## cesium potassium lanthanum iodide Cs₂KLaI₆ in Fm-3m
SG4 results
cell volume V: 2140 Å³
number of formula units Z: 4

## Na₂Mg₂NiGa₄Al₁₈Ti₂O₄₁ in C2/m
DFT-r2SCAN results
unit-cell volume (140 atoms): 1400 Å³

## La₂SbTe in C2/m
PET-MAD-S 1.6 (machine-learned potential) results
cell volume V: 276.2 Å³
number of formula units Z: 2

## PbInTe2 in R-3m
r²SCAN+rVV10 results
unit cell volume (hexagonal axes, 12 atoms): 380.5 Å³
volume per atom: 31.71 Å³

## L12 FePd₃ in Pm-3m
DFT-r2SCAN results
cell volume V: 57.52 Å³
number of atoms in the cell: 4
volume per atom: 14.38 Å³

## C₂H₂N₆O₄ in P2₁/c
r²SCAN+D4 results
cell volume: 608.4 Å³
number of atoms in the cell: 56

## SrSi₄O₉ in P-6c2
DFT-r2SCAN results
unit-cell volume (28 atoms): 333.2 Å³
volume per atom: 11.90 Å³

## scandium indium nitride Sc₅In₃N₈ in Pmmm
r²SCAN0 results
cell volume V (16 atoms): 187.0 Å³